DFT results

## YCrO3 (space group No. 161), double counting: following, kelvin: 600
PBEsol+DMFT at 600 K results
magnetic-ion character at the poorer band edge in DMFT, set to 0 if gapless or if a wide band determines the gap: 76 %
DMFT average long-lived local moment per Cr atom: 2.9 Bohr magnetons

## WFe3B2 (space group P6/mmm)
GGA-PBE results
formation energy from the elements: -0.18 eV/atom

## KNbN2 (space group No. 122)
B3LYP results
magnetization M: 0.00 μB/atom

## Ti2SnO6 (space group P42/mnm)
r²SCAN results
atomic volume: 11.0 Å^3/atom

## K2CuP (space group No. 63)
WC results
theoretical lowest direct band-gap energy E_dir: 1.170 eV

## NaGeAs (space group R3m)
r²SCAN+rVV10, averaged at 300 K results
mean hole effective mass mh*: 0.39 m_0

## collapsed tetragonal CaFe2As2
GGA-PBEsol results
calculated density: 6.341 g/cm^3
mean NN distance: 2.448 Å
average bond length from Ca to its 16 closest atoms: 3.167 Å

## CaSn3GeTe5 (space group No. 8)
r²SCAN+rVV10 results
me*: 0.20 m_0

## MnSiP2 (space group I-42d)
r²SCAN+rVV10 results
calculated density: 3.10 g/cm^3
energy above the convex hull of competing phases: 2 meV per atom
cohesive energy per atom: 4.22 eV/atom

## B4PAsSb2 (space group No. 121)
PET-OMat-S+D3(BJ) (machine-learned potential) results
formation energy from the elements: 0.16 eV/atom

## surface of H3C–Si–O–Si(O)–NH2 dimers
Quantum ESPRESSO (PBE, equivalent core) results
Si 2p chemical shift for the left atom: 1.31 eV
Si 2p chemical shift for the right-hand atom: 2.13 eV

## AlBNP (space group No. 156), ε_biax = +1.6% in the (0001) plane
GGA-PBEsol results
atomic volume: 11.7 Å^3/atom